Calculated properties

DFT (r2SCAN) run on Co2Pt3Mn (Pmm2, no. 25) finished: volume of the unit cell (Z = 1) = 84.13 Å³
DFT (r2SCAN) run on Ti3Co2In3 (P-62m) finished: volume of the unit cell (Z = 1) = 133.2 Å³
PET-OMAD-S (machine-learned potential) run on InGa3Sb3As (Cm) finished: volume of the unit cell (16 atoms) = 455.5 Å³, volume per atom = 28.47 Å³
PET-OMAD-S (machine-learned potential) run on Li2Ba2AsBi (Amm2, no. 38) finished: volume of the unit cell = 1409 Å³, number of atoms in the cell = 48
rev-vdW-DF2 run on ZrSe2 (R-3m) finished: volume of the unit cell (hexagonal axes) = 234.9 Å³, number of formula units Z = 3
DFT (r2SCAN) run on ZnLa2As4 (I-4m2, no. 119) finished: volume of the unit cell (14 atoms) = 334.9 Å³
GFN1-xTB (tight binding) run on Ti2CN (R-3m) finished: volume of the unit cell (hexagonal axes) = 228.7 Å³, number of atoms in the cell = 24, volume per atom = 9.527 Å³
hybrid DFT (HSE06) run on NbTl2CsSe4 (I-42m, no. 121) finished: volume of the unit cell = 565.8 Å³, number of atoms in the cell = 16
MACE-MPA-0 (machine-learned potential) run on Cd4SbB3O10 (Cm, no. 8) finished: volume of the unit cell (Z = 2) = 460.6 Å³
DFT (r2SCAN) run on Mg4LaCa (F-43m, no. 216) finished: volume of the unit cell (24 atoms) = 679.0 Å³
DFT (PBE) run on GeSnSTe (P4/mmm, no. 123) finished: volume of the unit cell = 105.4 Å³, number of formula units Z = 1
MACE-MPA-0 (machine-learned potential) run on Sr2NbSnO6 (P4/m) finished: volume of the unit cell = 137.6 Å³, number of formula units Z = 1